Simulation summary

With PBE, we obtain for CoCu3 intermetallic (space group Pmmm) (remark: another spin order may be lower) a net moment of 1.61 μB/formula unit.
With r²SCAN+D4, we obtain for BiAlBr6 (space group C2/m) a net moment of 0.00 μB/formula unit.